Calculated properties

Calculations on Cs2Se3 in #36 with HSE06 with spin-orbit coupling yield a HSE06+SOC band gap of 1.51 eV.